Simulation summary

TiRuAl4 in Amm2
functional: SevenNet-l3i5 (machine-learned potential)
unit cell volume (12 atoms): 181.2 Å³

Hg2AgF3 in P-3m1
functional: DFT (PBEsol)
conventional cell volume (Z = 1): 89.52 Å³

Co2PtNiAlSi in I212121
functional: DFT-LDA
volume of the conventional unit cell (24 atoms): 311.1 Å³

Cr2Ni9Ir in P-1
functional: DFT (r2SCAN)
conventional cell volume: 134.8 Å³
number of formula units Z: 1
volume per atom: 11.23 Å³

rhombohedral Sr2Hg2Te in R-3m
functional: r2SCAN+rVV10
unit cell volume (hexagonal axes, 15 atoms): 480.7 Å³
volume per atom: 32.05 Å³

trigonal Hf3ZrS2Se6 in P3m1
functional: rev-vdW-DF2
unit cell volume (12 atoms): 290.4 Å³

monoclinic Ge6TeSe5 in Cm
functional: DFT (PBEsol)
unit cell volume (Z = 2): 541.0 Å³

monoclinic Tl2HfBr2I4 in C2/m
functional: DFT (r2SCAN)
cell volume (Z = 2): 693.9 Å³

WOBr2I2 in C2/m
functional: rVV10
unit cell volume (Z = 2): 344.0 Å³
volume per atom: 28.66 Å³

orthorhombic Ta5Pd in Cmmm
functional: EAM (force field)
unit cell volume (12 atoms): 215.0 Å³

cubic Ca3Ni4In4 in I-43m
functional: DFT (r2SCAN)
volume of the unit cell (22 atoms): 463.3 Å³
volume per atom: 21.06 Å³

wurtzite ZnS in P63mc
functional: DFT (r2SCAN)
cell volume V: 78.26 Å³
number of atoms in the cell: 4

trigonal SnBi2Sb2 in P-3m1
functional: DFT (r2SCAN)
cell volume V: 485.9 Å³
number of atoms in the cell: 15
volume per atom: 32.39 Å³

tetragonal KBrF in I4/mmm
functional: r2SCAN+rVV10
unit cell volume (Z = 4): 277.3 Å³

orthorhombic LaScPtFeZn4 in Amm2
functional: r2SCAN+rVV10
unit cell volume: 287.3 Å³
number of formula units Z: 2

cubic HfPdAgZn in F-43m
functional: vdW-DF-cx
volume of the unit cell: 262.1 Å³
number of formula units Z: 4

trigonal MnFe2Co in P3m1
functional: DFT (PBEsol)
volume of the conventional unit cell (Z = 1): 39.66 Å³
volume per atom: 9.914 Å³

AlB2-type magnesium diboride
functional: BLYP
unit cell volume (3 atoms): 29.23 Å³

gamma-manganese oxyhydroxide
functional: r2SCAN+U+rVV10
volume of the conventional unit cell: 134.6 Å³
number of atoms in the cell: 16

trigonal RbInUCl6 in P-31c
functional: r2SCAN+U
cell volume (Z = 2): 666.4 Å³

trigonal Cd4SSe3 in P3m1
functional: DFT (r2SCAN)
cell volume (8 atoms): 224.3 Å³

triclinic Pb3C12ClF5 in P1
functional: r2SCAN+rVV10
unit cell volume: 283.3 Å³
number of formula units Z: 1

tetragonal PbGeSi14 in P-42m
functional: DFT (PBEsol)
volume of the unit cell: 337.4 Å³
number of atoms in the cell: 16

cubic Cr (chromium) in Fm-3m
functional: DFT (PBE)
unit cell volume (4 atoms): 47.49 Å³

orthorhombic YMoC2 in Pnma
functional: DFT (r2SCAN)
unit cell volume: 208.3 Å³
number of formula units Z: 4

tetragonal VAu3Cu2 in P4/mmm
functional: DFT (PBEsol)
remark: not the ground state; doubtful
volume of the conventional unit cell (6 atoms): 86.62 Å³

triclinic MnBr2 (manganese(II) bromide) in P-1
functional: r2SCAN+rVV10
volume of the unit cell (18 atoms): 465.5 Å³

monoclinic Ba3Zn6Si4TeO20 in C2/m
functional: DFT (r2SCAN)
cell volume V: 901.0 Å³
number of formula units Z: 2

cubic MnCo3 in Pm-3m
functional: DFT (PBEsol)
volume of the unit cell (4 atoms): 40.65 Å³

orthorhombic Hg6S2SeTe3 in Pmmm
functional: DFT (r2SCAN)
volume of the conventional unit cell (12 atoms): 302.8 Å³

trigonal BaSr4Ta4O15 in P3m1
functional: SevenNet-l3i5 (machine-learned potential)
unit-cell volume: 337.0 Å³
number of atoms in the cell: 24
volume per atom: 14.04 Å³

monoclinic ScCo4B4 in P2/c
functional: DFT (r2SCAN)
unit cell volume: 173.0 Å³
number of atoms in the cell: 18
volume per atom: 9.610 Å³